| formula | space group | method | result |
|---|---|---|---|
| EuSi2 | I41/amd | DFT-r2SCAN | cell volume V 249.1 Å³; number of formula units Z 4 |
| InSn(BF4)F2 | C2 | r2SCAN+rVV10 | cell volume V (Z = 2) 347.8 Å³ |